First-principles data

When the (001) surface of LaSbO4 (C2/c) (8.2 Å film) is calculated with HSE06 hybrid DFT, the ⟨d_NN⟩ is 2.017 angstrom, the film thickness (nucleus to nucleus) is 7.543 angstrom and the min. internuclear distance is 1.886 angstrom.
When negative charge carriers (e⁻) in Pb4Zr3TiO12 (PZT 75/25) (I4mm, #107) is calculated with r2SCAN+SOC, the maximum PF/τ at 300 K is 2.5 ×10¹⁰ W/(m K² s), the maximum PF/τ at 600 K is 6.6 ×10¹⁰ W/(m K² s) and the maximum PF/τ at 900 K is 11 ×10¹⁰ W/(m K² s).